| compound | space group | functional | F_vib including zero-point energy at 50 K [meV atom⁻¹] | F_vib including zero-point energy at 100 K [meV atom⁻¹] | F_vib including zero-point energy at 200 K [meV atom⁻¹] | F_vib including zero-point energy at 298 K [meV atom⁻¹] | F_vib including zero-point energy at 600 K [meV atom⁻¹] | F_vib including zero-point energy at 1000 K [meV atom⁻¹] |
|---|---|---|---|---|---|---|---|---|
| hexagonal CePO4 | - | r²SCAN+U | 84 | 83 | 73 | 57 | -26 | -187 |
| LiAgGa2Te4 | I-4 | r²SCAN+rVV10 | 25 | 18 | -8 | -45 | -202 | -470 |
| Sc6NbO12 | R-3, No. 148 | DFT-r2SCAN | 63 | 62 | 53 | 37 | -48 | -218 |
| MnZrS3 | P21/m, No. 11 | DFT-r2SCAN | 39 | 37 | 23 | -1 | -116 | -327 |
| Sr5(AsO4)3F | P63/m, No. 176 | DFT-r2SCAN | 62 | 60 | 47 | 26 | -75 | -264 |
| RbCuMnTe2 | I-4m2 | r²SCAN+rVV10 | 18 | 10 | -21 | -63 | -236 | -526 |
| orthorhombic CoP | - | DFT-r2SCAN | 51 | 50 | 40 | 22 | -73 | -257 |
| NiAlCrO4 | P4122 | r²SCAN+U | 80 | 79 | 74 | 63 | -4 | -147 |
| MgZn3O4 | Cm, No. 8 | DFT-r2SCAN | 63 | 61 | 52 | 35 | -54 | -228 |
| K3Fe2Se4 | Pnma, No. 62 | r²SCAN+rVV10 | 24 | 19 | -6 | -41 | -194 | -457 |
| Cs2Mn3Te4 | Ibam, No. 72 | r²SCAN+rVV10 | 18 | 9 | -22 | -65 | -240 | -533 |
| ErAu2In | Fm-3m | DFT-r2SCAN | 12 | 2 | -34 | -81 | -273 | -588 |
| CaCuAs | P63/mmc, No. 194 | DFT-r2SCAN | 28 | 25 | 5 | -26 | -163 | -405 |
| B2 TiRu | Pm-3m, No. 221 | DFT-r2SCAN | 41 | 39 | 27 | 5 | -105 | -308 |
| CaCuO2 | Cmcm, No. 63 | DFT-r2SCAN | 56 | 55 | 45 | 27 | -67 | -248 |
| ScZr3F15 | R-3c | DFT-r2SCAN | 56 | 54 | 44 | 26 | -68 | -249 |
| Dy2HfS5 | Pnma, No. 62 | DFT-r2SCAN | 37 | 33 | 17 | -10 | -134 | -356 |
| Mn2Ga2Se5 | P-3m1, No. 164 | r²SCAN+rVV10 | 26 | 21 | -1 | -35 | -182 | -437 |
| Pb3(AsO4)2 | P21/c | DFT-r2SCAN | 58 | 54 | 37 | 11 | -103 | -311 |
| Li2CdSiO4 | Pmn21, No. 31 | DFT-r2SCAN | 81 | 79 | 72 | 58 | -17 | -169 |
| cubic RbNiF3 | Pm-3m | r²SCAN+U | 42 | 40 | 26 | 3 | -109 | -317 |
| GdCrTeO6 | P-31c | r²SCAN+U | 72 | 71 | 63 | 48 | -32 | -193 |
| Bi3FeO7 | P21, No. 4 | r²SCAN+U | 53 | 50 | 37 | 15 | -90 | -286 |
| BiGaO3 | R3c | DFT-r2SCAN | 57 | 54 | 42 | 22 | -77 | -265 |